Calculated properties

crystal  space group  theory  result
As4Cl4P2Sr3  #156  rev-vdW-DF2  conventional cell volume (13 atoms) 330.0 Å³
Al7Co3Ni2Pt2  #10  GGA-PBEsol  volume of the unit cell (14 atoms) 172.3 Å³